Ba3Ti2MoO9 [C2/m]; r2SCAN+U; Ba rms displacement from equilibrium along a, ⟨u_a²⟩^(1/2), at 298 K 0.070 Å; root-mean-square displacement of barium atoms along b at 298 K 0.071 Å; rms thermal displacement of Ba atoms parallel to c at 298 K 0.071 Å; Ti rms displacement from equilibrium along a, ⟨u_a²⟩^(1/2), at 298 K 0.068 Å; root-mean-square displacement of titanium atoms along b at 298 K 0.073 Å; rms thermal displacement of Ti atoms parallel to c at 298 K 0.068 Å
CsS4SiTb [P212121, #19]; r2SCAN+rVV10; Cs rms displacement from equilibrium along a, ⟨u_a²⟩^(1/2), at 298 K 0.211 Å; root-mean-square displacement of cesium atoms along b at 298 K 0.140 Å; rms thermal displacement of Cs atoms parallel to c at 298 K 0.125 Å; Tb rms displacement from equilibrium along a, ⟨u_a²⟩^(1/2), at 298 K 0.100 Å; root-mean-square displacement of terbium atoms along b at 298 K 0.101 Å; rms thermal displacement of Tb atoms parallel to c at 298 K 0.110 Å
Ba4Mn3HfO12 [R-3m]; r2SCAN+U; rms thermal displacement of Ba atoms parallel to c at 298 K 0.087 Å; root mean square atomic displacement (Ba, ⊥ c, 298 K) 0.075 Å; rms thermal displacement of Mn atoms parallel to c at 298 K 0.054 Å; root mean square atomic displacement (Mn, ⊥ c, 298 K) 0.057 Å; rms thermal displacement of Hf atoms parallel to c at 298 K 0.054 Å; root mean square atomic displacement (Hf, ⊥ c, 298 K) 0.055 Å
Li2FeBr4 [Cmmm]; r2SCAN+U; Br rms displacement from equilibrium along a, ⟨u_a²⟩^(1/2), at 298 K 0.132 Å; root-mean-square displacement of bromine atoms along b at 298 K 0.126 Å; rms thermal displacement of Br atoms parallel to c at 298 K 0.126 Å
Li5TaO5 [C2/c]; DFT-r2SCAN; O rms displacement from equilibrium along a, ⟨u_a²⟩^(1/2), at 298 K 0.089 Å; root-mean-square displacement of oxygen atoms along b at 298 K 0.101 Å; rms thermal displacement of O atoms parallel to c at 298 K 0.087 Å
ErKS2 [R-3m, #166]; r2SCAN+rVV10; rms thermal displacement of K atoms parallel to c at 298 K 0.106 Å; root mean square atomic displacement (K, ⊥ c, 298 K) 0.121 Å; rms thermal displacement of Er atoms parallel to c at 298 K 0.091 Å; root mean square atomic displacement (Er, ⊥ c, 298 K) 0.079 Å; rms thermal displacement of S atoms parallel to c at 298 K 0.090 Å; root mean square atomic displacement (S, ⊥ c, 298 K) 0.087 Å
TaSbO5 [C2/c]; DFT-r2SCAN; O rms displacement from equilibrium along a, ⟨u_a²⟩^(1/2), at 298 K 0.083 Å; root-mean-square displacement of oxygen atoms along b at 298 K 0.079 Å; rms thermal displacement of O atoms parallel to c at 298 K 0.093 Å
O3SnTl2 [Pnma, #62]; DFT-r2SCAN; O rms displacement from equilibrium along a, ⟨u_a²⟩^(1/2), at 298 K 0.101 Å; root-mean-square displacement of oxygen atoms along b at 298 K 0.087 Å; rms thermal displacement of O atoms parallel to c at 298 K 0.103 Å